## P-4m2 Ga2AsP(100) [zincblende (110)] on Pnma Ca3AsN(100)
r2SCAN+rVV10 with HSE06 band edges results
valence offset (film less substrate): 0.28 eV
conduction offset (film less substrate): 0.41 eV

## Sc3InAl2N6 (space group P2/m)
r²SCAN results
lattice constant a: 5.413 Å
lattice constant b: 3.101 Å
lattice constant c: 7.638 Å